According to r2SCAN+rVV10, AlB2-type BaGa2 has a unit cell volume of 85.11 Å³, a number of atoms in the cell of 3 and a volume per atom of 28.37 Å³.
According to PBE, SnGe [No. 166] has a volume of the unit cell (hexagonal axes) of 364.1 Å³ and a number of atoms in the cell of 12.
At the PET-OMat-S (machine-learned potential) level, CuMg [Pm-3m] shows a unit-cell volume of 31.03 Å³ and a number of atoms in the cell of 2.
According to r2SCAN+rVV10, RbScP2S6 [No. 43] has a cell volume V (Z = 8) of 2302 Å³.
According to r2SCAN, La2GaAl5 [No. 38] has a cell volume (16 atoms) of 356.6 Å³.
According to HSE06, Sr2Be2O3Te [No. 155] has a cell volume (hexagonal axes, Z = 3) of 451.9 Å³ and a volume per atom of 18.83 Å³.
At the MACE-MPA-0+D3(BJ) (machine-learned potential) level, C6H16Al2Cl4N2 [No. 2] shows a volume of the unit cell (Z = 1) of 369.3 Å³ and a volume per atom of 12.31 Å³.
According to LDA, InGaSe3 [No. 8] has a volume of the unit cell (20 atoms) of 472.0 Å³ and a volume per atom of 23.60 Å³.
According to PBE, MnCo4Ni11Al4 [No. 123] has a cell volume (20 atoms) of 225.6 Å³.
According to r2SCAN, RbCu2VSe2S2 [No. 40] has a unit cell volume (32 atoms) of 770.9 Å³.
At the r2SCAN level, Ni2InGa [No. 194] shows a unit cell volume of 113.8 Å³, a number of formula units Z of 2 and a volume per atom of 14.23 Å³.
According to WC, NaLiZnSe2 [P3m1] has a cell volume V of 103.3 Å³, a number of atoms in the cell of 5 and a volume per atom of 20.66 Å³.
At the LDA level, NaAlSSe [R3m] shows a unit cell volume (hexagonal axes) of 222.9 Å³ and a number of atoms in the cell of 12.
According to r2SCAN, Ba3Pt4Ge4 [No. 71] has a volume of the conventional unit cell (22 atoms) of 521.8 Å³.
At the PBEsol level, Zn5S3Se2 [No. 166] shows a volume of the conventional unit cell (hexagonal axes) of 503.2 Å³ and a number of formula units Z of 3.
According to r2SCAN+D3(BJ)-ATM, Hf3NbN3 [No. 160] has a volume of the conventional unit cell (hexagonal axes) of 271.2 Å³ and a number of formula units Z of 3.
According to r2SCAN, Ba4SbNbS8 [No. 12] has a cell volume V of 780.2 Å³ and a number of formula units Z of 2.
At the r2SCAN+U level, LiCuFeO4 [No. 74] shows a unit-cell volume of 289.0 Å³ and a number of atoms in the cell of 28.
According to r2SCAN+rVV10, L10 TaIr has a unit-cell volume of 31.38 Å³ and a number of atoms in the cell of 2.
According to PBE, Sr2HfRuO6 [No. 87] has a cell volume of 263.8 Å³, a number of atoms in the cell of 20 and a volume per atom of 13.19 Å³.
According to rMS-RPBEl, LaPtGa2Al4 [P4/mmm] has a unit cell volume of 152.7 Å³ and a number of formula units Z of 1.
At the r2SCAN+rVV10 level, NaTl2SbS4 [Pmn21] shows a volume of the conventional unit cell of 480.2 Å³, a number of atoms in the cell of 16 and a volume per atom of 30.01 Å³.
At the MACE-MPA-0 (machine-learned potential) level, Y3Co [No. 63] shows a unit cell volume of 417.5 Å³ and a number of atoms in the cell of 16.
At the PBEsol level, silicon [No. 12] shows a unit cell volume (16 atoms) of 334.3 Å³.